DFT results

According to r²SCAN, Ba4Ag2N [P21/m, monoclinic] has a formation energy relative to the convex hull of 69 meV/atom, a cohesive energy of 3.00 eV per atom, an electronic density of states at the Fermi level N(EF) of 0.58 per eV per atom, a γ_band of 9.59 mJ/(mol K²) and a volumetric mass density of 4.60 g/cm^3.
At the r²SCAN level, Zr2Mn3Ga [P63/mmc, hexagonal] shows a formation energy relative to the convex hull of 5 meV/atom, a cohesive energy of 4.31 eV per atom, an electronic density of states at the Fermi level N(EF) of 0.75 per eV per atom, a γ_band of 10.68 mJ/(mol K²) and a volumetric mass density of 6.79 g/cm^3.
According to r²SCAN, Co2Ni5Ir2 [P-1, triclinic] has a formation energy relative to the convex hull of 43 meV/atom, a cohesive energy of 5.20 eV per atom, an electronic density of states at the Fermi level N(EF) of 1.02 per eV per atom, a γ_band of 21.60 mJ/(mol K²), a volumetric mass density of 12.68 g/cm^3 and a SOC-corrected formation energy of 0.017 eV per atom.
According to r²SCAN, HfVCo4 [F-43m] has a formation energy relative to the convex hull of 79 meV/atom, a cohesive energy of 5.12 eV per atom, an electronic density of states at the Fermi level N(EF) of 0.85 per eV per atom, a γ_band of 12.00 mJ/(mol K²), a volumetric mass density of 10.01 g/cm^3 and a SOC-corrected formation energy of -0.137 eV per atom.
At the r²SCAN level, CrN [Pmmn] shows a formation energy relative to the convex hull of 284 meV/atom, a cohesive energy of 4.72 eV per atom, an electronic density of states at the Fermi level N(EF) of 0.39 per eV per atom, a γ_band of 1.82 mJ/(mol K²) and a volumetric mass density of 4.88 g/cm^3. In the lab, CrN (NaCl type, Fm-3m) shows a cohesive energy of 5.14 eV per atom and a density of 6.1 g/cm³ (X-ray density, X-ray powder diffraction).
At the r²SCAN level, In5Sb [P-62m, hexagonal] shows a formation energy relative to the convex hull of 141 meV/atom, a cohesive energy of 2.37 eV per atom, an electronic density of states at the Fermi level N(EF) of 0.53 per eV per atom, a γ_band of 7.44 mJ/(mol K²), a volumetric mass density of 7.17 g/cm^3 and a SOC-corrected formation energy of 0.057 eV per atom.
At the r²SCAN+rVV10 level, TlMn2Se4 [P2/m] shows a formation energy relative to the convex hull of 29 meV/atom, a cohesive energy of 3.52 eV per atom, an electronic density of states at the Fermi level N(EF) of 0.39 per eV per atom, a γ_band of 6.51 mJ/(mol K²), a volumetric mass density of 5.94 g/cm^3 and a SOC-corrected formation energy of -0.631 eV per atom.
At the r²SCAN level, Sr2Ni5Cu12 [R-3m, rhombohedral] shows a formation energy relative to the convex hull of 28 meV/atom, a cohesive energy of 3.89 eV per atom, an electronic density of states at the Fermi level N(EF) of 0.44 per eV per atom, a γ_band of 19.9 mJ/(mol K²) and a volumetric mass density of 7.90 g/cm^3.
According to r²SCAN, Ba5Ga2Sn5 [C2/m, monoclinic] has a formation energy relative to the convex hull of 97 meV/atom, a cohesive energy of 3.34 eV per atom, an electronic density of states at the Fermi level N(EF) of 0.37 per eV per atom, a γ_band of 10.4 mJ/(mol K²), a volumetric mass density of 5.42 g/cm^3 and a SOC-corrected formation energy of -0.666 eV per atom.
According to r²SCAN, NiRh2Pd2 [P-3m1] has a formation energy relative to the convex hull of 79 meV/atom, a cohesive energy of 4.68 eV per atom, an electronic density of states at the Fermi level N(EF) of 1.10 per eV per atom, a γ_band of 13.00 mJ/(mol K²) and a volumetric mass density of 11.42 g/cm^3.
According to r²SCAN, Ca2Ge3 [Cmcm, orthorhombic] has a formation energy relative to the convex hull of 89 meV/atom, a cohesive energy of 3.71 eV per atom, an electronic density of states at the Fermi level N(EF) of 0.34 per eV per atom, a γ_band of 4.00 mJ/(mol K²) and a volumetric mass density of 4.11 g/cm^3.
According to r²SCAN, Sr3Mg2Au3Sn [Amm2, orthorhombic] has a formation energy relative to the convex hull of 49 meV/atom, a cohesive energy of 3.16 eV per atom, an electronic density of states at the Fermi level N(EF) of 0.56 per eV per atom, a γ_band of 11.79 mJ/(mol K²), a volumetric mass density of 7.14 g/cm^3 and a SOC-corrected formation energy of -0.685 eV per atom.
According to r²SCAN, HfTiNi4 [F-43m] has a formation energy relative to the convex hull of 74 meV/atom, a cohesive energy of 5.35 eV per atom, an electronic density of states at the Fermi level N(EF) of 0.83 per eV per atom, a γ_band of 11.70 mJ/(mol K²), a volumetric mass density of 9.93 g/cm^3 and a SOC-corrected formation energy of -0.406 eV per atom.
According to r²SCAN, Ag3TeS [P-1, triclinic] has a formation energy relative to the convex hull of 59 meV/atom, a cohesive energy of 2.81 eV per atom, an electronic density of states at the Fermi level N(EF) of 0.25 per eV per atom, a γ_band of 3.00 mJ/(mol K²), a volumetric mass density of 6.98 g/cm^3 and a SOC-corrected formation energy of -0.045 eV per atom.
At the r²SCAN level, DyCoSi [Pnma, orthorhombic] shows a formation energy relative to the convex hull of 42 meV/atom, an electronic density of states at the Fermi level N(EF) of 0.65 per eV per atom, a γ_band of 4.56 mJ/(mol K²), a volumetric mass density of 8.37 g/cm^3 and a net non-4f magnetic moment of 0.00 μB per formula unit.
At the r²SCAN level, Fe8Cu [I4/mmm, tetragonal] shows a formation energy relative to the convex hull of 40 meV/atom, a cohesive energy of 4.54 eV per atom, an electronic density of states at the Fermi level N(EF) of 0.77 per eV per atom, a γ_band of 16.20 mJ/(mol K²) and a volumetric mass density of 8.00 g/cm^3.